Compound, Symmetry, Theory, Result
Fe3GaP, Pm-3m, DFT-PBEsol, unit cell volume 68.94 Å³; number of formula units Z 1; volume per atom 13.79 Å³
SnHf3O8, P3m1, DFT (LDA), unit cell volume (12 atoms) 348.4 Å³